Computed values

La2MgMoO6 (R-3) was studied in DFT-PBE, where its unit cell volume (hexagonal axes, Z = 3) equals 383.5 Å³.

Al1 C2 In1 Nb4 (P-6m2, no. 187) was studied in MACE-MPA-0 (machine-learned potential), where its volume of the conventional unit cell equals 124.3 Å³ and its number of formula units Z equals 1.

Within DFT-PBEsol, As4 Au1 In4 Sb1 (Imm2, no. 44) is found to have a cell volume of 568.3 Å³, a number of formula units Z of 2 and a volume per atom of 28.42 Å³.

Within DFT-r2SCAN, Zn3N2 (R-3c) (remark: doubtful) is found to have a volume of the unit cell (hexagonal axes, Z = 6) of 339.2 Å³.

Au1 Pt2 (P-3m1, no. 164) was studied in DFT-HSE06, where its cell volume V (3 atoms) equals 47.56 Å³.

SrSnS2 (Cm) was studied in DFT-r2SCAN, where its cell volume V (Z = 2) equals 214.8 Å³.

rock-salt LaTe (Fm-3m) was studied in DFT-PBEsol, where its conventional cell volume (Z = 4) equals 260.3 Å³.

Ag1 Se2 Y1 (P-42_1m, no. 113) was studied in r2SCAN+rVV10, where its unit-cell volume (8 atoms) equals 193.3 Å³.

O9 Pb3 Ti2 Zr1 (Cmmm, no. 65) was studied in SevenNet-0+D3(BJ) (machine-learned potential), where its cell volume (Z = 2) equals 394.2 Å³.

Nb1 Sb1 Ti1 (P4/nmm, no. 129) was studied in DFT-PBEsol, where its conventional cell volume equals 109.0 Å³ and its number of atoms in the cell equals 6.

Within DFT-r2SCAN, Mn3 Sn1 (Cmcm, no. 63) is found to have a cell volume of 265.8 Å³ and a number of formula units Z of 4.

Within PET-MAD-S 1.6 (machine-learned potential), As4 B3 Ga3 Sb2 (P3m1, no. 156) is found to have a volume of the conventional unit cell of 235.7 Å³ and a number of formula units Z of 1.

Within MACE-MPA-0 (machine-learned potential), Al1 Co2 Ga2 (P-3m1, no. 164) is found to have a unit cell volume of 69.23 Å³ and a number of formula units Z of 1.

Within DFT-r2SCAN, Rh3 Sn4 (R-3m, no. 166) is found to have a volume of the unit cell (hexagonal axes, Z = 3) of 421.6 Å³.

Within DFT-r2SCAN, As6 Ba3 Fe4 Li2 (C2/m, no. 12) is found to have a volume of the unit cell of 712.5 Å³ and a number of atoms in the cell of 30.

Ca3Cu6Si2 (Im-3m) was studied in DFT-r2SCAN, where its cell volume (44 atoms) equals 728.6 Å³.